ordered Mg0.2Cd0.8S in #82 by r2SCAN+rVV10 => cell volume V 489.6 Å³, number of atoms in the cell 20, volume per atom 24.48 Å³
V3As2 in P4/m by DFT-PBE => cell volume V 292.8 Å³, number of formula units Z 4
bcc Fe by DFT-PBEsol => cell volume V 21.59 Å³, number of atoms in the cell 2, volume per atom 10.80 Å³
Ni31Ge6Si6 in #150 by DFT (r2SCAN) => cell volume V (Z = 1) 473.0 Å³
orthorhombic LuFeO3 in #62 by optB86b-vdW => cell volume V 217.6 Å³, number of formula units Z 4
stibnite Sb2S3 in #62 by MS2 => cell volume V (Z = 4) 502.6 Å³
BaMgZn2Ga2 in P-3m1 by DFT (r2SCAN) => cell volume V (Z = 1) 132.7 Å³
ordered HfGe0.5Si0.5O4 in #119 by MACE-MPA-0 (machine-learned potential) => cell volume V 274.5 Å³, number of atoms in the cell 24, volume per atom 11.44 Å³
Sr2PdZnSi6 in #8 by PET-OMat-S (machine-learned potential) => cell volume V 384.7 Å³, number of formula units Z 2
CsInW2O8 in #164 by hybrid DFT (HSE06) => cell volume V (Z = 1) 251.8 Å³
Ta2AuAl in I4/mmm by DFT (LDA) => cell volume V (8 atoms) 129.3 Å³
D022 VNi3 by DFT-PBE => cell volume V 89.84 Å³, number of atoms in the cell 8
ScInN2 in #160 by PET-MAD-S 1.6 (machine-learned potential) => cell volume V (hexagonal axes) 181.0 Å³, number of formula units Z 3, volume per atom 15.08 Å³
KCrSn2O6 in #193 by DFT (r2SCAN) => cell volume V 324.8 Å³, number of formula units Z 2
Rb3LuBr4Cl2 in #2 by HISS => cell volume V 382.5 Å³, number of atoms in the cell 10, volume per atom 38.25 Å³
ScNbO4 in #115 by WC => cell volume V 62.69 Å³, number of atoms in the cell 6